{"compound": "GeCl2F3I", "space_group": "Cmce", "method": "rVV10", "electron band mass [m₀]": 0.83}
{"compound": "Rb2NaAlO3", "space_group": "C2/m", "method": "r²SCAN", "electron band mass [m₀]": 0.42}
{"compound": "orthorhombic ordered GeSe0.5Te0.5", "space_group": "Pmc21", "method": "LDA", "electron band mass [m₀]": 0.24}
{"compound": "monoclinic K3NaTh2O6 (potassium sodium thorium oxide)", "space_group": "C2/c", "method": "r²SCAN", "electron band mass [m₀]": 0.50}
{"compound": "triclinic C15H17N3O3", "space_group": "P-1", "method": "r2SCAN+rVV10", "electron band mass [m₀]": 33.00}
{"compound": "tetragonal carbon diselenide", "space_group": "P42/mnm", "method": "mTASK", "remark": "doubtful", "electron band mass [m₀]": 1.78}
{"compound": "TlGaCl3F3", "space_group": "P1", "method": "r2SCAN+D3(BJ)-ATM", "electron band mass [m₀]": 0.67}
{"compound": "orthorhombic potassium strontium vanadate", "space_group": "P212121", "method": "r²SCAN", "electron band mass [m₀]": 16.00}
{"compound": "monoclinic CH4Co2O7P2", "space_group": "C2/c", "method": "r2SCAN+rVV10", "electron band mass [m₀]": 49.00}
{"compound": "trigonal RbBaDyBr6 (rubidium barium dysprosium bromide)", "space_group": "P-31c", "method": "r2SCAN+rVV10", "electron band mass [m₀]": 3.10}
{"compound": "trigonal KAgMnCl6 (potassium silver manganese chloride)", "space_group": "P312", "method": "HSE06", "electron band mass [m₀]": 4.61}
{"compound": "monoclinic Tl3Pu2SbSe6", "space_group": "C2/m", "method": "r2SCAN+rVV10", "electron band mass [m₀]": 6.90}
{"compound": "monoclinic K3AsBr6", "space_group": "P21/c", "method": "r2SCAN+rVV10", "electron band mass [m₀]": 2.00}
{"compound": "RbTiPO5", "space_group": "Pna21", "method": "r²SCAN", "remark": "doubtful", "electron band mass [m₀]": 2.41}
{"compound": "rock-salt SrO", "space_group": "Fm-3m", "method": "PBEsol", "electron band mass [m₀]": 0.50, "expt.": "electron mass = 0.77 m_e (polaron, Hall mobility)"}
{"compound": "C14H12Br4", "space_group": "P-1", "system": "at 1 GPa", "method": "r2SCAN+D3(BJ)-ATM", "electron band mass [m₀]": 0.94}